Crystal & Space group & Functional & Remark & Result \\
\hline
BeCd3Zn6S10 (beryllium cadmium zinc sulfide) & Pm, #6 & PBEsol & - & unit cell volume (Z = 1) 404.2 Å³; volume per atom 20.21 Å³ \\
Pd-Au-Ga-Sn compound Pd2AuGaSn & P3m1, #156 & MACE-MPA-0 (machine-learned potential) & - & unit cell volume (5 atoms) 95.45 Å³ \\
K24Ag7BiF48 (potassium silver bismuth fluoride) & P-1, #2 & r2SCAN & - & unit cell volume (80 atoms) 1339 Å³; volume per atom 16.74 Å³ \\
Ti2TaNbGe2 (titanium tantalum niobium germanide) & P-4m2, #115 & HISS+SOC & - & unit cell volume 100.2 Å³; number of formula units Z 1 \\
LuTaO4 & P-4m2 & PBE & doubtful & unit cell volume 68.77 Å³; number of atoms in the cell 6 \\
ordered Zn0.2Cd0.8Se0.4Te0.6 & Cm, #8 & PET-MAD-S 1.6 (machine-learned potential) & - & unit cell volume (20 atoms) 622.1 Å³ \\
Ba2V2O5 (barium vanadium oxide) & P4/mmm, #123 & r2SCAN & - & unit cell volume 125.5 Å³; number of atoms in the cell 9 \\
Ga5AlP6 (gallium aluminum phosphide) & P3m1, #156 & GFN1-xTB (tight binding) & - & unit cell volume 268.1 Å³; number of formula units Z 1; volume per atom 22.34 Å³ \\
HfTiMoPd & P4mm & r2SCAN & - & unit cell volume (Z = 1) 67.41 Å³ \\
ordered Ge0.8Si0.2 & C2/m, #12 & PBE & - & unit cell volume 463.3 Å³; number of atoms in the cell 20 \\
alpha-MoB2 & - & PBEsol & - & unit cell volume (Z = 1) 25.92 Å³ \\
V3Ru2 & P4/mmm & PBEsol & - & unit cell volume (Z = 2) 130.1 Å³ \\
Cs2KAlCl6 & Fm-3m & TPSS & - & unit cell volume (40 atoms) 1269 Å³ \\
Co2NbSi2 (cobalt niobium silicide) & I4/mmm, #139 & r2SCAN+SOC & - & unit cell volume 125.7 Å³; number of formula units Z 2 \\
KTlCl2 (potassium thallium chloride) & R3m, #160 & PBEsol & - & unit cell volume (hexagonal axes) 372.2 Å³; number of formula units Z 3 \\
hcp Sc & P6_3/mmc, #194 & MACE-MPA-0 (machine-learned potential) & - & unit cell volume 48.63 Å³; number of atoms in the cell 2; volume per atom 24.32 Å³ \\